| formula | space group | case | theory | remark | result |
|---|---|---|---|---|---|
| In4Au4BiSb3 | P-43m | - | AM05 | doubtful | DOS within ~0.4 eV of E_F 0.535 states/eV per atom |
| tetragonal YB2C2 | P4/mbm, no. 127 | - | r2SCAN | - | volume 10.2 Å3/atom |
| Mg0.629Cd0.371Se | F-43m, no. 216 | chemically disordered alloy | r2SCAN+rVV10 | - | enthalpy of formation -1.18 eV per atom |
| ScZrTe4 | P2/m | - | r2SCAN+rVV10 | - | density of states at the Fermi level with spin-orbit coupling 0.34 per eV per atom |
| tetragonal YTi2Ga4 | I4/mmm, no. 139 | - | r2SCAN | - | Re(ε) at 633 nm 4.2; ε_2 at 633 nm 21 |
| omega-phase titanium | - | +0.75% uniaxial strain along [0001] | PET-MAD-S 1.6 (machine-learned potential) | - | lowest zone-center optical phonon frequency (negative if imaginary) 138.8 1/cm |
| monoclinic MgHgS2 | Cm, no. 8 | electrons in the conduction band | HSE06 + spin-orbit coupling | - | S (600 K, doping 1e+18 cm⁻³) -386 μV/K; S (600 K, doping 1e+19 cm⁻³) -198 μV/K; S (600 K, doping 1e+20 cm⁻³) -65 μV/K |
| monoclinic MgPbSn2Te4 | P2/m, no. 10 | +1.5% biaxial strain in the (001) plane | r2SCAN | doubtful: the gap is so narrow that the bands may be crossed or inverted | calculated VBM–CBM gap 0.14 eV |
| tetragonal BaAg4Sb2 | P42/mnm, no. 136 | - | r2SCAN | - | main component V_zz of the EFG tensor at Sb -29.4 ×10²¹ V/m²; asymmetry parameter of the electric field gradient at Sb 0.58; absolute value of the nuclear quadrupole coupling constant of antimony 387 MHz; highest ν_NQR(Sb) 110 MHz |
| monoclinic Sc6C2AsSe3 | C2/m, no. 12 | - | r2SCAN | - | plasma frequency 2.81 eV; rms Fermi velocity ⟨v_F²⟩^(1/2) 5.01 ×10⁵ m/s; ρλ 32.1 ×10⁻¹⁶ Ω m²; ω_p,min 2.27 eV; largest principal value of ω_p 3.28 eV; electrical resistivity times electron mean free path (ρ·λ) for transport along the best axis 24.8 ×10⁻¹⁶ Ω m² |
| tetragonal PbGe4SiN8 | I-4, no. 82 | - | PET-OMat-S (machine-learned potential) | - | C44 114.0 GPa; isotropic Poisson ratio (VRH) 0.283; longitudinal sound speed in the polycrystalline material 6.796 km s⁻¹; v_t (polycrystal) 3.736 km s⁻¹; elastic-constant Debye temperature T_D 537.2 K |
| tetragonal LaRhPO | P4/nmm, no. 129 | - | r2SCAN | - | plasma frequency 3.42 eV; rms Fermi velocity ⟨v_F²⟩^(1/2) 5.02 ×10⁵ m/s; ρλ 21.9 ×10⁻¹⁶ Ω m²; ω_p,min 0.28 eV; largest principal value of ω_p 4.18 eV; electrical resistivity times electron mean free path (ρ·λ) for transport along the best axis 14.7 ×10⁻¹⁶ Ω m² |
| WC-type zirconium monotelluride | - | P(Te), 1 in 18 | r2SCAN | - | substitution energy E_sub -0.49 eV |
| orthorhombic CsSnClBr2 | Amm2, no. 38 | - | TM | doubtful: it includes the strain energy of another functional's geometry | enthalpy of formation -1.47 eV per atom |
| triclinic BaHfSe3 | P-1, no. 2 | - | r2SCAN+rVV10 | - | elastic stiffness constant C44 19.1 GPa; elastic stiffness constant C55 23.0 GPa; elastic stiffness constant C66 3.1 GPa; elastic stiffness constant C14 2.0 GPa; elastic stiffness constant C15 -20.4 GPa; elastic stiffness constant C16 0.2 GPa |
| trigonal PtSbSe | P3m1, no. 156 | - | r2SCAN | - | minimum platinum–selenium bond distance d_min 2.62 angstrom; minimum platinum–antimony bond distance d_min 2.63 angstrom |
| Ni2In-type barium hydride | - | electrons in the conduction band | HSE06 + spin-orbit coupling | - | S (300 K, doping 1e+18 cm⁻³) -499 μV/K; S (300 K, doping 1e+19 cm⁻³) -304 μV/K; S (300 K, doping 1e+20 cm⁻³) -130 μV/K; S (300 K, doping 1e+21 cm⁻³) -34 μV/K |
| rhombohedral Tm6TeO12 | R-3, no. 148 | - | HSE06 | 4f levels left out | calculated direct gap E_g^dir 4.89 eV; calculated fundamental gap including spin–orbit effects 4.73 eV; calculated lowest direct energy gap with spin–orbit effects 4.87 eV |
| tetragonal NaGaSe2 | I-42d, no. 122 | - | r2SCAN | - | mean clamped-ion dielectric constant 4.976; zero-frequency electronic refractive index (directional average) 2.231; signed birefringence (n_ε − n_ω) 0.012 |
| orthorhombic V2RuIr | Amm2, no. 38 | - | r2SCAN | - | main component V_zz of the EFG tensor at Ru -2.06 ×10²¹ V/m²; absolute value of the nuclear quadrupole coupling constant of ruthenium 22.9 MHz; highest ν_NQR(Ru) 6.33 MHz |
| tetragonal Ca5Bi3F | I4/mcm, no. 140 | Li(Ca), site 16l at 0.15 0.65 0.14, in the growth that favours it most | r2SCAN+rVV10 with HSE06 band edges | - | formation energy (charge 0, Fermi level at VBM) 0.54 eV; formation energy (charge -1, Fermi level at VBM) 0.55 eV |
| Ca3Zn4Si2 | C2/m | - | r2SCAN | - | volume 21.0 Å3/atom |
| tetragonal KP3 | I4/mcm, no. 140 | on the lattice of RbP3 | r2SCAN+D3(BJ)-ATM | without LO-TO splitting | highest-frequency Γ mode without LO–TO splitting 816 1/cm |
| cubic Rb2HgPo | Fm-3m, no. 225 | - | HSE06 | - | calculated direct gap E_g^dir 2.29 eV; calculated fundamental gap including spin–orbit effects 1.67 eV; calculated lowest direct energy gap with spin–orbit effects 1.67 eV |
| tetragonal TiPd2Cu | P4/mmm, no. 123 | - | r2SCAN | - | ε″ (interband, 3 eV) 28; ε″ (interband, 5 eV) 7.9 |
| monoclinic GaSi3C3N | Pm, no. 6 | p-type conduction | HSE06 + spin-orbit coupling | - | largest ratio of power factor to scattering time at 300 K 6.9 ×10¹⁰ W/(m K² s); largest ratio of power factor to scattering time at 600 K 27 ×10¹⁰ W/(m K² s); largest ratio of power factor to scattering time at 900 K 53 ×10¹⁰ W/(m K² s) |
| HgAs2O6 | P-31m | - | a thermal average over PBEsol's bands (fitted to HSE06's) | - | electron conductivity mass m*_c from the HSE06 band structure 0.248 m_e |
| orthorhombic Tm2AlSi2 | Immm, no. 71 | - | r2SCAN | - | ε″ (interband, 0.5 eV) 23; ε″ (interband, 0.75 eV) 17; ε″ (interband, 1 eV) 16; ε″ (interband, 1.25 eV) 16; ε″ (interband, 1.5 eV) 21; ε″ (interband, 2 eV) 20 |
| rhombohedral CaMgSe2 | R-3m, no. 166 | Mg(i), in the growth that favours it most | r2SCAN with HSE06 band edges | further charges may be stable | defect formation energy E^f for a mid-gap Fermi level 1.62 eV |
| rhombohedral In2Al5As4Bi3 | R3m, no. 160 | -0.8% uniaxial strain along [1-100] | MACE-MPA-0 (machine-learned potential) | - | lowest zone-center optical phonon frequency (negative if imaginary) 17.43 1/cm |
| tetragonal Cu4AgAu3 | I4/mmm, no. 139 | - | r2SCAN | - | plasma frequency 8.09 eV; rms Fermi velocity ⟨v_F²⟩^(1/2) 11.4 ×10⁵ m/s; ρλ 8.85 ×10⁻¹⁶ Ω m² |
| triclinic GaPSe2S2 | P1, no. 1 | at 600 K | r2SCAN+rVV10 | - | cutoff frequency for 50% of the phonon heat transport in 100 nm grains 47 1/cm; cutoff frequency for 90% of the phonon heat transport in 100 nm grains 94 1/cm |